Compound & Symmetry & System & Method & Mean IS (vs. CaSnO$_3$ or SnO$_2$) [mm/s] \\
\hline
orthorhombic Rh$_2$PtSn$_2$ & Cmc2$_1$, orthorhombic & 119Sn Mössbauer effect & r2SCAN meta-GGA & 1.51 \\